Computed values

We ran r2SCAN on trigonal Ba3Sc2AmO9 in P-3m1 and found that its average Bader volume of Ba is 22.6 Å³, its average Bader volume of Sc is 8.3 Å³, its average Bader volume of Am is 13.1 Å³ and its average Bader volume of O is 13.8 Å³.